Computed values

Ru$_2$Pt$_5$Pd$_5$ in Pmmm, 1 + 1 superlattice; r²SCAN; mean distance from Pd to its 12 nearest neighbours 2.763 Å